First-principles data

MnCrIr6Si8 (space group R3, No. 146) | GGA-PBEsol | volume of the conventional unit cell (hexagonal axes, 48 atoms): 622.0 Å³
ordered Mg0.75Cd0.25O (space group Pm-3m, No. 221) | MACE-MPA-0 (machine-learned potential) | volume of the conventional unit cell: 87.63 Å³ | number of atoms in the cell: 8 | volume per atom: 10.95 Å³
Hf3ZrS8 (space group Pmm2) | GGA-PBE | volume of the conventional unit cell: 246.5 Å³ | number of atoms in the cell: 12 | volume per atom: 20.54 Å³
Ga2Al (space group P4/mmm, No. 123) | AM05 | volume of the conventional unit cell: 52.77 Å³ | number of formula units Z: 1